DFT results

wurtz-stannite Li2CdSiS4
functional: r2SCAN
high-frequency dielectric constant: 4.35
ionic contribution to the dielectric constant: 2.96
refractive index: 2.08
birefringence magnitude: 0.133
optical reflectivity at photon energies below E_g: 0.124
α_el: 20.8 Å³ per formula unit

AlVO3 (P2_1/m)
functional: HSE06
high-frequency dielectric constant: 3.59
refractive index: 1.89
birefringence magnitude: 0.191
optical reflectivity at photon energies below E_g: 0.095
α_el: 5.97 Å³ per formula unit